crystal, space group, case, measured, method, result
Pd8Bi2S, Immm, -, -, DFT-r2SCAN, ρλ along the worst axis 34.9 ×10⁻¹⁶ Ω m²
MgMnHfS4, "Imma, orthorhombic", -, -, DFT-HSE06, computed Eg^dir 1.28 eV; computed band gap including spin-orbit coupling 1.28 eV
Ca2LaUS6, "R3, rhombohedral", -, -, r2SCAN+rVV10, volume 26.5 A^3/atom
BNbO4, "F-43m, cubic", -, -, r2SCAN+D3(BJ)-ATM, "lowest optical-branch frequency at the BZ center (negative for an imaginary mode) -45.57 cm-1; orientationally averaged electronic relative permittivity εr,∞ 2.696; directionally averaged long-wavelength refractive index 1.642; optical birefringence (extraordinary minus ordinary) 0.000"
double perovskite LiSr2ReO6, "I4/m, tetragonal", negative charge carriers (e⁻), -, HSE06 with spin–orbit coupling, thermoelectric power (TEP) at 900 K with doping of 1e+18 per cubic centimetre -762 uV/K; thermoelectric power (TEP) at 900 K with doping of 1e+19 per cubic centimetre -564 uV/K; thermoelectric power (TEP) at 900 K with doping of 1e+20 per cubic centimetre -367 uV/K; thermoelectric power (TEP) at 900 K with doping of 1e+21 per cubic centimetre -179 uV/K
KTl2WCl8, "P2/m, monoclinic", -, -, r2SCAN+U+rVV10 shifted to the HSE06 gap, computed optical absorption onset relative to Eg 0.13 eV; photon energy at which the direct absorption coefficient reaches 10 μm⁻¹ 1.52 eV; α at 589 nm (direct transitions only) 9.5 per μm; photovoltaic efficiency limit of a 0.5 μm film from direct optical transitions 29.6 %
BaSn2O3, "C2, monoclinic", -, -, DFT-r2SCAN, electron polaron coupling constant α 2.78; polaron binding energy for electrons 91 meV; conduction-band polaron mass 1.6 mₑ; hole Fröhlich coupling constant 4.90; polaron binding energy for holes 171 meV; effective LO phonon energy ħω_LO 32 meV
AgO, "P2/c, monoclinic", -, AgO (P21/c): density 7.44 g/cm³ (293 K), DFT-r2SCAN, theoretical density 7.04 g/cm³; energy above the convex hull of competing phases 57 meV per atom; cohesive energy per atom 2.95 eV per atom; density of states at the Fermi level 0.47 per eV per atom